Simulation summary

Within r2SCAN meta-GGA, CaAlSbO (space group P63mc, no. 186) is found to have a ΔE_f of -1.8 eV atom⁻¹.